According to DFT-r2SCAN, In2Pd8Sc (#12) has a real part of the relative permittivity at 633 nm of -4.3 and an imaginary dielectric function ε_2(633 nm) of 19. At the DFT-r2SCAN level, Zn2SrSi2 (#139) shows a real part of the relative permittivity at 633 nm of 11 and an imaginary dielectric function ε_2(633 nm) of 24. At the DFT-r2SCAN level, Mo2Sc3Si3 (#193) shows a real part of the relative permittivity at 633 nm of 0.39 and an imaginary dielectric function ε_2(633 nm) of 22. According to DFT-r2SCAN, Yb4As2O (#139) has a real part of the relative permittivity at 633 nm of 3.6 and an imaginary dielectric function ε_2(633 nm) of 5.3. At the DFT-r2SCAN level, Al7Mg6 (#166) shows a real part of the relative permittivity at 633 nm of -38 and an imaginary dielectric function ε_2(633 nm) of 21. At the r²SCAN+U level, spinel Ni3O4 shows an imaginary dielectric function ε_2(633 nm) of 7.3. At the DFT-r2SCAN level, Ca12MgZn6 (Im-3) shows a real part of the relative permittivity at 633 nm of -10 and an imaginary dielectric function ε_2(633 nm) of 5.7. At the DFT-r2SCAN level, Ba2PdNbO6 (Fm-3m) shows a real part of the relative permittivity at 633 nm of 4.1 and an imaginary dielectric function ε_2(633 nm) of 0.68. At the DFT-r2SCAN level, Al5Mn2Ti (#139) shows a real part of the relative permittivity at 633 nm of 3.2 and an imaginary dielectric function ε_2(633 nm) of 26. At the DFT-r2SCAN level, NbZr3C4 (#65) shows a real part of the relative permittivity at 633 nm of 11 and an imaginary dielectric function ε_2(633 nm) of 12. At the DFT-r2SCAN level, Pd5Sc6Si (#65) shows a real part of the relative permittivity at 633 nm of -4.3 and an imaginary dielectric function ε_2(633 nm) of 7.6. At the DFT-r2SCAN level, SrAu2Ge2 (I4/mmm) shows a real part of the relative permittivity at 633 nm of 6.1 and an imaginary dielectric function ε_2(633 nm) of 12. According to r²SCAN+rVV10, Bi2Au2PdSb2 (#12) has a real part of the relative permittivity at 633 nm of -9.8 and an imaginary dielectric function ε_2(633 nm) of 23. According to DFT-r2SCAN, Mn2Si (#194) has a real part of the relative permittivity at 633 nm of -0.22 and an imaginary dielectric function ε_2(633 nm) of 18. According to DFT-r2SCAN, Ga2MnNb6 (#189) has a real part of the relative permittivity at 633 nm of 0.25 and an imaginary dielectric function ε_2(633 nm) of 25. At the DFT-r2SCAN level, Mg3Rh4As (I4/mmm) shows a real part of the relative permittivity at 633 nm of 0.32 and an imaginary dielectric function ε_2(633 nm) of 24. According to DFT-r2SCAN, MoTi2Mg (#123) has a real part of the relative permittivity at 633 nm of 2.6 and an imaginary dielectric function ε_2(633 nm) of 22. At the DFT-r2SCAN level, Fe2VAl (P4/mmm) shows a real part of the relative permittivity at 633 nm of 17 and an imaginary dielectric function ε_2(633 nm) of 39. At the DFT-r2SCAN level, AuZn5Ga2 (Cm) shows a real part of the relative permittivity at 633 nm of -13 and an imaginary dielectric function ε_2(633 nm) of 26. At the DFT-r2SCAN level, Sn2AuLa (#71) shows a real part of the relative permittivity at 633 nm of 2.8 and an imaginary dielectric function ε_2(633 nm) of 20. According to DFT-r2SCAN, Ga2In2Ba3 (#12) has a real part of the relative permittivity at 633 nm of 0.09 and an imaginary dielectric function ε_2(633 nm) of 14. According to DFT-r2SCAN, PtCo4Zr (#216) has a real part of the relative permittivity at 633 nm of -3.9 and an imaginary dielectric function ε_2(633 nm) of 17. According to DFT-r2SCAN, SnInHf4B2 (#187) has a real part of the relative permittivity at 633 nm of 1.5 and an imaginary dielectric function ε_2(633 nm) of 14. According to r²SCAN+rVV10, CuIrBa2N (#123) has a real part of the relative permittivity at 633 nm of -0.72 and an imaginary dielectric function ε_2(633 nm) of 12. At the DFT-r2SCAN level, Y3RhZn2 (Cmmm) shows a real part of the relative permittivity at 633 nm of -2.6 and an imaginary dielectric function ε_2(633 nm) of 11. According to DFT-r2SCAN, SnNiYb (#62) has a real part of the relative permittivity at 633 nm of -1.7 and an imaginary dielectric function ε_2(633 nm) of 16. According to DFT-r2SCAN, ZnCuLaGe2 (#119) has a real part of the relative permittivity at 633 nm of 4.2 and an imaginary dielectric function ε_2(633 nm) of 21. According to DFT-r2SCAN, AgZnIn2 (Amm2) has a real part of the relative permittivity at 633 nm of -34 and an imaginary dielectric function ε_2(633 nm) of 22. According to DFT-r2SCAN, Pd2Ti (#71) has a real part of the relative permittivity at 633 nm of 13 and an imaginary dielectric function ε_2(633 nm) of 19. At the DFT-r2SCAN level, AgPdNb3 (#107) shows a real part of the relative permittivity at 633 nm of 1.2 and an imaginary dielectric function ε_2(633 nm) of 31. According to DFT-r2SCAN, Ga4Zn3MgBa2 (#115) has a real part of the relative permittivity at 633 nm of -0.06 and an imaginary dielectric function ε_2(633 nm) of 15. According to r²SCAN+rVV10, BiSnCa (#63) has a real part of the relative permittivity at 633 nm of -13 and an imaginary dielectric function ε_2(633 nm) of 20.